First-principles data

Calculations on beta-cristobalite SiO2 in I-42d, #122 with LDA yield a unit-cell volume (12 atoms) of 176.0 Å³.

Calculations on CsVF6 in F-43m with r2SCAN (remark: doubtful) yield a unit-cell volume of 713.1 Å³ and a number of atoms in the cell of 32.

Calculations on TiOS in F-43m, #216 with PBE yield a unit-cell volume (Z = 4) of 167.5 Å³.

With rVV10, we obtain for TaNbSnTe6 in Cm, #8 a unit-cell volume of 541.6 Å³ and a number of formula units Z of 2.

Calculations on CaHgIn2F10 in P-1, #2 with PBEsol yield a unit-cell volume (Z = 1) of 225.3 Å³.

With PET-OMat-S (machine-learned potential), we obtain for KMgP in P4/nmm, #129 a unit-cell volume (6 atoms) of 152.4 Å³.

Calculations on PbHg4Se2Te3 in I-4m2, #119 with PBEsol yield a unit-cell volume of 685.8 Å³, a number of atoms in the cell of 20 and a volume per atom of 34.29 Å³.

With AM05, we obtain for Cu2Al in Cmcm, #63 a unit-cell volume of 147.3 Å³ and a number of formula units Z of 4.

With r2SCAN, we obtain for ScCu2AlO4 in P-3m1, #164 a unit-cell volume (Z = 1) of 90.46 Å³.

Calculations on OsPBi in Pmn2_1, #31 with PBE yield a unit-cell volume (6 atoms) of 117.9 Å³.

With PET-OMAD-S (machine-learned potential), we obtain for CaPb3 in Pm-3m, #221 a unit-cell volume (4 atoms) of 115.0 Å³.

With PBE, we obtain for RbLaOSe in Pmm2, #25 a unit-cell volume (4 atoms) of 131.9 Å³.

With PBEsol, we obtain for Fe5MnSi2 in P-4m2, #115 a unit-cell volume (Z = 1) of 84.35 Å³ and a volume per atom of 10.54 Å³.

Calculations on Hf2TiSnZn2N2 in Amm2 with PET-OMAD-S (machine-learned potential) yield a unit-cell volume (16 atoms) of 231.5 Å³.

Calculations on RbPdH in Cmcm with r2SCAN yield a unit-cell volume of 291.4 Å³, a number of formula units Z of 4 and a volume per atom of 24.28 Å³.

With r2SCAN, we obtain for BaCaThO4 in Cmc2_1, #36 a unit-cell volume (28 atoms) of 479.9 Å³.

Calculations on Cs2NaLi3F6 in C2, #5 with r2SCAN yield a unit-cell volume of 347.0 Å³ and a number of formula units Z of 2.

Calculations on Y2Al in Pnma, #62 with PBEsol yield a unit-cell volume (Z = 4) of 307.8 Å³ and a volume per atom of 25.65 Å³.

Calculations on Ta3AlB8 in P6/mmm, #191 with PBEsol yield a unit-cell volume of 107.2 Å³ and a number of formula units Z of 1.

With r2SCAN, we obtain for MgZr2Zn2 in P4/mbm, #127 a unit-cell volume (10 atoms) of 191.8 Å³ and a volume per atom of 19.18 Å³.

Calculations on Cs16Ag8Sc7GaBr48 in Fm-3m with HSEsol yield a unit-cell volume (Z = 4) of 10280 Å³.

Calculations on Na3CeSn2Se6 in C2/m, #12 with r²SCAN+rVV10 yield a unit-cell volume (24 atoms) of 617.3 Å³.

With MACE-MPA-0+D3(BJ) (machine-learned potential), we obtain for Al3As2Sb in Imm2, #44 a unit-cell volume of 293.2 Å³ and a number of atoms in the cell of 12.

With CHGNet 0.3.0+D3(BJ) (machine-learned potential), we obtain for CaCdBr4 in C2/m, #12 a unit-cell volume (Z = 2) of 375.1 Å³.

With PBEsol, we obtain for TiIr2Ga in I4/mmm, #139 a unit-cell volume of 113.1 Å³ and a number of atoms in the cell of 8.

Calculations on Ge2Ga2Te5 in P-3m1, #164 with LDA yield a unit-cell volume (Z = 1) of 232.5 Å³.

With PET-OMat-S (machine-learned potential), we obtain for YAuPd4 in F-43m, #216 a unit-cell volume (24 atoms) of 426.0 Å³.

Calculations on pyrochlore Lu2Sn2O7 with r²SCAN+rVV10 yield a unit-cell volume (Z = 8) of 1084 Å³.

With MACE-MPA-0+D3(BJ) (machine-learned potential), we obtain for Hf2TiSe4S2 in C2/m, #12 a unit-cell volume (18 atoms) of 396.9 Å³.

Calculations on fcc In with PBE yield a unit-cell volume of 110.6 Å³, a number of atoms in the cell of 4 and a volume per atom of 27.66 Å³.

With r2SCAN, we obtain for Li5Ag(PO4)2 in Pm, #6 a unit-cell volume of 166.4 Å³ and a number of atoms in the cell of 16.

Calculations on Zr3GeO8 in C2/m, #12 with PBEsol yield a unit-cell volume (Z = 2) of 284.7 Å³.